DFT results

[r²SCAN] NiPdPtCu (P4mm): absolute value of the nuclear quadrupole coupling constant of palladium = 32.4 MHz, highest ν_NQR(Pd) = 9.72 MHz, main component V_zz of the EFG tensor at Cu = -0.55 ×10²¹ V/m², asymmetry parameter η of the Cu EFG tensor = 0.00, absolute value of the nuclear quadrupole coupling constant of copper = 2.95 MHz, highest ν_NQR(Cu) = 1.47 MHz
[r²SCAN] tetragonal La₂Pt₄Sb₃As (P4̄m2, #115): absolute value of the nuclear quadrupole coupling constant of arsenic = 56.2 MHz, highest ν_NQR(As) = 28.1 MHz
[r2SCAN+rVV10] Mg(NH3)2Br2 (Pnma): absolute value of the nuclear quadrupole coupling constant of bromine = 65.6 MHz, highest ν_NQR(Br) = 33.0 MHz
[r²SCAN] orthorhombic Mg₁₄AlBi (Amm2, #38): absolute value of the nuclear quadrupole coupling constant of bismuth = 117 MHz, highest ν_NQR(Bi) = 19.1 MHz
[r²SCAN] ZrPd8In2 (C2/m): absolute value of the nuclear quadrupole coupling constant of indium = 90.5 MHz, highest ν_NQR(In) = 14.9 MHz
[r²SCAN] tetragonal MgPd₂Au (P4/mmm, #123): absolute value of the nuclear quadrupole coupling constant of palladium = 91.7 MHz, highest ν_NQR(Pd) = 26.9 MHz
[r2SCAN+U] tetragonal La₂CuTi₃O₁₀ (I4̄m2, #119): absolute value of the nuclear quadrupole coupling constant of copper = 89.6 MHz, highest ν_NQR(Cu) = 44.8 MHz
[r²SCAN] cubic LiEu₂(CN₂)I₃ (Fd3̄m, #227): absolute value of the nuclear quadrupole coupling constant of nitrogen = 0.740 MHz, highest ν_NQR(N) = 0.555 MHz, main component V_zz of the EFG tensor at I = 3.83 ×10²¹ V/m², asymmetry parameter η of the I EFG tensor = 0.04, absolute value of the nuclear quadrupole coupling constant of iodine = 63.7 MHz, highest ν_NQR(I) = 19.1 MHz
[r2SCAN+rVV10] cubic potassium hexachlorotantalate(IV) (Fm3̄m, #225): absolute value of the nuclear quadrupole coupling constant of tantalum = 2014 MHz, highest ν_NQR(Ta) = 432 MHz, main component V_zz of the EFG tensor at Cl = 6.64 ×10²¹ V/m², asymmetry parameter η of the Cl EFG tensor = 0.41, absolute value of the nuclear quadrupole coupling constant of chlorine = 13.1 MHz, highest ν_NQR(Cl) = 6.74 MHz
[r²SCAN] CaOs2O6 (P-31m): absolute value of the nuclear quadrupole coupling constant of oxygen = 2.80 MHz, highest ν_NQR(O) = 0.750 MHz
[r2SCAN+U] trigonal ZnMnAsO₆ (P3̄1c, #163): absolute value of the nuclear quadrupole coupling constant of manganese = 11.7 MHz, highest ν_NQR(Mn) = 3.50 MHz, main component V_zz of the EFG tensor at As = 1.91 ×10²¹ V/m², asymmetry parameter η of the As EFG tensor = 0.00, absolute value of the nuclear quadrupole coupling constant of arsenic = 14.4 MHz, highest ν_NQR(As) = 7.19 MHz
[r²SCAN] monoclinic LaNiAu (P2₁/c, #14): absolute value of the nuclear quadrupole coupling constant of nickel = 22.6 MHz, highest ν_NQR(Ni) = 11.7 MHz
[r2SCAN+rVV10] SrBiS2F (P4/nmm): absolute value of the nuclear quadrupole coupling constant of bismuth = 634 MHz, highest ν_NQR(Bi) = 106 MHz, main component V_zz of the EFG tensor at F = 0.79 ×10²¹ V/m², asymmetry parameter η of the F EFG tensor = 0.00
[r2SCAN+rVV10] Ag2WS4 (I-42m): absolute value of the nuclear quadrupole coupling constant of sulfur = 5.82 MHz, highest ν_NQR(S) = 3.15 MHz
[r2SCAN+U] orthorhombic Na₄Mn₂O₅ (Fddd, #70): absolute value of the nuclear quadrupole coupling constant of manganese = 24.3 MHz, highest ν_NQR(Mn) = 6.66 MHz
[r²SCAN] orthorhombic lithium magnesium germanate (Pmn2₁, #31): absolute value of the nuclear quadrupole coupling constant of magnesium = 4.88 MHz, highest ν_NQR(Mg) = 1.41 MHz, main component V_zz of the EFG tensor at Ge = -1.13 ×10²¹ V/m², asymmetry parameter η of the Ge EFG tensor = 0.41, absolute value of the nuclear quadrupole coupling constant of germanium = 5.38 MHz, highest ν_NQR(Ge) = 0.884 MHz
[r2SCAN+rVV10] tetragonal La₂Sc₂Sb₂P (I4/mmm, #139): absolute value of the nuclear quadrupole coupling constant of scandium = 49.7 MHz, highest ν_NQR(Sc) = 10.6 MHz, main component V_zz of the EFG tensor at Sb = -2.45 ×10²¹ V/m², asymmetry parameter η of the Sb EFG tensor = 0.00, absolute value of the nuclear quadrupole coupling constant of antimony = 32.1 MHz, highest ν_NQR(Sb) = 9.63 MHz
[r²SCAN] orthorhombic NaCuNpSe₃ (Cmcm, #63): absolute value of the nuclear quadrupole coupling constant of copper = 2.59 MHz, highest ν_NQR(Cu) = 1.40 MHz
[r²SCAN] hexagonal MgAuZn (P6̄2m, #189): absolute value of the nuclear quadrupole coupling constant of zinc = 7.02 MHz, highest ν_NQR(Zn) = 2.06 MHz
[r²SCAN] tetragonal Ag₂CuGaSe₄ (I4̄, #82): absolute value of the nuclear quadrupole coupling constant of gallium = 1.15 MHz, highest ν_NQR(Ga) = 0.576 MHz, main component V_zz of the EFG tensor at Se = 10.1 ×10²¹ V/m², asymmetry parameter η of the Se EFG tensor = 0.14
[r2SCAN+U] Be3Mn4Si3O12S (P-43n): absolute value of the nuclear quadrupole coupling constant of manganese = 10.6 MHz, highest ν_NQR(Mn) = 3.18 MHz, main component V_zz of the EFG tensor at Si = 0.35 ×10²¹ V/m², asymmetry parameter η of the Si EFG tensor = 0.00, main component V_zz of the EFG tensor at O = -4.75 ×10²¹ V/m², asymmetry parameter η of the O EFG tensor = 0.94
[r²SCAN] tetragonal Sr₄CaCr₂O₆S₂ (P4̄m2, #115): absolute value of the nuclear quadrupole coupling constant of chromium = 24.4 MHz, highest ν_NQR(Cr) = 12.2 MHz, main component V_zz of the EFG tensor at S = 2.36 ×10²¹ V/m², asymmetry parameter η of the S EFG tensor = 0.23, absolute value of the nuclear quadrupole coupling constant of sulfur = 3.95 MHz, highest ν_NQR(S) = 1.99 MHz
[r²SCAN] monoclinic SrZnC (C2/m, #12): absolute value of the nuclear quadrupole coupling constant of zinc = 5.07 MHz, highest ν_NQR(Zn) = 1.37 MHz, main component V_zz of the EFG tensor at C = -6.87 ×10²¹ V/m², asymmetry parameter η of the C EFG tensor = 0.03
[r²SCAN] tetragonal CaNiGe₃ (I4mm, #107): absolute value of the nuclear quadrupole coupling constant of nickel = 8.39 MHz, highest ν_NQR(Ni) = 4.20 MHz
[r²SCAN] tetragonal Zr₂PdSb₃ (P4̄m2, #115): absolute value of the nuclear quadrupole coupling constant of palladium = 156 MHz, highest ν_NQR(Pd) = 46.7 MHz
[r²SCAN] orthorhombic Pt₂NiGe (Fmmm, #69): absolute value of the nuclear quadrupole coupling constant of germanium = 20.4 MHz, highest ν_NQR(Ge) = 3.15 MHz
[r²SCAN] NiZnSi (Pnma): absolute value of the nuclear quadrupole coupling constant of zinc = 8.54 MHz, highest ν_NQR(Zn) = 2.49 MHz, main component V_zz of the EFG tensor at Si = -2.20 ×10²¹ V/m², asymmetry parameter η of the Si EFG tensor = 0.22
[r²SCAN] orthorhombic DyMnGe (Pnma, #62): absolute value of the nuclear quadrupole coupling constant of germanium = 25.0 MHz, highest ν_NQR(Ge) = 4.15 MHz
[r²SCAN] tetragonal SrMg₂ZnIn (I4mm, #107): absolute value of the nuclear quadrupole coupling constant of magnesium = 1.84 MHz, highest ν_NQR(Mg) = 0.552 MHz, main component V_zz of the EFG tensor at Zn = -1.80 ×10²¹ V/m², asymmetry parameter η of the Zn EFG tensor = 0.00, absolute value of the nuclear quadrupole coupling constant of zinc = 5.32 MHz, highest ν_NQR(Zn) = 1.60 MHz
[r²SCAN] tetragonal Sc₂Ni₄Pd₂B (P4/mmm, #123): absolute value of the nuclear quadrupole coupling constant of palladium = 149 MHz, highest ν_NQR(Pd) = 44.3 MHz, main component V_zz of the EFG tensor at B = -0.17 ×10²¹ V/m², asymmetry parameter η of the B EFG tensor = 0.00, absolute value of the nuclear quadrupole coupling constant of boron = 0.167 MHz, highest ν_NQR(B) = 0.083 MHz
[r²SCAN] tetragonal Rb₂CdSnO₄ (I4̄, #82): absolute value of the nuclear quadrupole coupling constant of oxygen = 5.33 MHz, highest ν_NQR(O) = 1.57 MHz
[r²SCAN] TiTa8Nb2 (C2/m): absolute value of the nuclear quadrupole coupling constant of niobium = 17.9 MHz, highest ν_NQR(Nb) = 2.95 MHz